Simulation summary

HSE06 predicts that the point defect V_Te× in tetragonal BeK2GeTe4 (I-4) (32-site supercell) has an average outward relaxation of the first-neighbor shell around the defect of 0.146 angstrom and a largest displacement magnitude among host-lattice atoms of 0.669 angstrom.

r²SCAN+D3(BJ) predicts that the point defect Vac_W× (site 3 of 3) in trigonal VW3S7Te (P3m1) (36-site supercell) has an average outward relaxation of the first-neighbor shell around the defect of 0.028 angstrom and a largest displacement magnitude among host-lattice atoms of 0.329 angstrom.

PBEsol gives a neutral Sb-on-Mn antisite in Mn2Pd5Sb (Pbam) (32-atom cell) an average outward relaxation of the first-neighbor shell around the defect of 0.046 angstrom and a largest displacement magnitude among host-lattice atoms of 0.131 angstrom.

r2SCAN predicts that the point defect V_Ge× (next to 5 Ge, 3 Nb and 2 Ta) in monoclinic NbTaGe4 (C2/m) (48-site supercell) has an average outward relaxation of the first-neighbor shell around the defect of 0.006 angstrom and a largest displacement magnitude among host-lattice atoms of 0.123 angstrom.

r2SCAN predicts that the point defect Al_P× in tetragonal Al2InNP2 (I-4m2) (30-site supercell) has an average outward relaxation of the first-neighbor shell around the defect of 0.089 angstrom and a largest displacement magnitude among host-lattice atoms of 0.305 angstrom.

r2SCAN gives the point defect V_Pt× (site 3 of 3) in tetragonal Al3Pt4MgCa2 (P-4m2) (40-site supercell) an average outward relaxation of the first-neighbor shell around the defect of 0.018 angstrom and a largest displacement magnitude among host-lattice atoms of 0.225 angstrom.

r2SCAN predicts that a neutral Cd vacancy (site 2 of 2) in Cd2HgZn2S5 (Cm) (30-atom cell) has an average outward relaxation of the first-neighbor shell around the defect of -0.146 angstrom and a largest displacement magnitude among host-lattice atoms of 0.229 angstrom.

r2SCAN predicts that the point defect V_S× in tetragonal In3AgAs2S2 (P-4m2) (32-site supercell) has an average outward relaxation of the first-neighbor shell around the defect of -0.598 angstrom and a largest displacement magnitude among host-lattice atoms of 0.878 angstrom.